Sc3Zr2Al (Cmmm)
functional: r2SCAN meta-GGA
EFG Vzz (Zr): 2.27 ×10²¹ V/m²
quadrupole asymmetry parameter for zirconium: 0.45
magnitude of the Zr quadrupole coupling constant: 9.67 MHz
highest nuclear quadrupole resonance frequency of zirconium: 2.80 MHz
EFG Vzz (Al): -0.63 ×10²¹ V/m²
quadrupole asymmetry parameter for aluminum: 0.89